At the optPBE-vdW level, Mg2Y3 (P4/mmm, No. 123) shows a volume of the unit cell of 284.4 Å³ and a number of formula units Z of 2.
According to SevenNet-0 (machine-learned potential), ScHfPd6 (P4/mmm, No. 123) has a volume of the unit cell of 129.4 Å³ and a number of atoms in the cell of 8.
At the MACE-MPA-0 (machine-learned potential) level, RhCo (P-6m2, No. 187) shows a volume of the unit cell of 25.78 Å³ and a number of atoms in the cell of 2.
According to DFT (PBEsol), Ba2Mg5Si3 (P4mm, No. 99) has a volume of the unit cell (Z = 1) of 248.8 Å³.
At the DFT (PBEsol) level, A15 Zr3Sn (Pm-3n) shows a volume of the unit cell of 172.4 Å³ and a number of formula units Z of 2.
At the DFT (PBEsol) level, TbIrSi3 (I4mm, No. 107) shows a volume of the unit cell of 167.8 Å³ and a number of atoms in the cell of 10.
According to DFT (PBEsol), Zr6Si2Al (P-62m, No. 189) has a volume of the unit cell of 177.3 Å³ and a number of formula units Z of 1.
According to r2SCAN meta-GGA, DyLuIrAu (F-43m, No. 216) has a volume of the unit cell (Z = 4) of 329.4 Å³ and a volume per atom of 20.59 Å³.
At the PBE+D3(BJ) level, ReVS4 (P-3m1, No. 164) shows a volume of the unit cell (12 atoms) of 197.4 Å³ and a volume per atom of 16.45 Å³.
At the r2SCAN meta-GGA level, Ni5InAs (P4/mmm) shows a volume of the unit cell of 89.53 Å³, a number of formula units Z of 1 and a volume per atom of 12.79 Å³.
At the r2SCAN+D3(BJ) level, ZrTa3Si2Ge2Te4 (Fmm2, No. 42) shows a volume of the unit cell of 1040 Å³ and a number of formula units Z of 4.
At the DFT (PBEsol) level, Ca4PbTi3O12 (P2_1/c, No. 14) shows a volume of the unit cell of 467.6 Å³, a number of formula units Z of 2 and a volume per atom of 11.69 Å³.
According to r2SCANh, MgCu2 (Fd-3m, No. 227) has a volume of the unit cell of 340.8 Å³ and a number of atoms in the cell of 24.
At the r2SCAN+rVV10 level, KBiCl6 (P1, No. 1) shows a volume of the unit cell of 231.3 Å³ and a number of formula units Z of 1.
At the optB88-vdW level, WMoS4 (Pm) shows a volume of the unit cell of 224.1 Å³ and a number of formula units Z of 2.
According to BEEF-vdW, C8H10ClN3O (P-1) has a volume of the unit cell of 515.1 Å³ and a number of atoms in the cell of 46.
At the SevenNet-0 (machine-learned potential) level, NaTlSeTe (I2_12_12_1, No. 24) (remark: doubtful: it relaxed to a cell whose proportions differ from the given one's by over 8%) shows a volume of the unit cell (16 atoms) of 605.8 Å³ and a volume per atom of 37.86 Å³.
According to r2SCAN meta-GGA, Ta2Nb4C3S3 (C2/c, No. 15) has a volume of the unit cell (Z = 4) of 661.4 Å³.
At the optB88-vdW level, AuZn2 (Immm, No. 71) (remark: doubtful: it relaxed to a cell whose proportions differ from the given one's by over 8%) shows a volume of the unit cell of 91.24 Å³ and a number of atoms in the cell of 6.
At the r2SCAN meta-GGA level, Cu3Au-type TaIr3 shows a volume of the unit cell of 59.55 Å³ and a number of formula units Z of 1.
At the r2SCAN+rVV10 level, AgGe2SbTe4 (P4/mmm) shows a volume of the unit cell of 215.7 Å³ and a number of atoms in the cell of 8.
At the DFT (PBE) level, Hf3Co2Si3 (Cmcm, No. 63) shows a volume of the unit cell of 487.0 Å³, a number of atoms in the cell of 32 and a volume per atom of 15.22 Å³.
At the r2SCAN+rVV10 level, CaAg3Ge (P4/nmm, No. 129) shows a volume of the unit cell of 205.4 Å³ and a number of atoms in the cell of 10.
According to r2SCAN meta-GGA, Sc3NbN4 (I4/mmm, No. 139) has a volume of the unit cell of 176.5 Å³ and a number of formula units Z of 2.